First-principles data

r²SCAN+rVV10 gives Bi2InSe4Cl (C2/m, No. 12) an elastic stiffness C11 of 67.0 GPa, an elastic stiffness C12 of 32.9 GPa, an elastic stiffness C13 of 25.0 GPa, an elastic stiffness C22 of 95.1 GPa, an elastic stiffness C23 of 29.7 GPa and an elastic stiffness C33 of 73.9 GPa.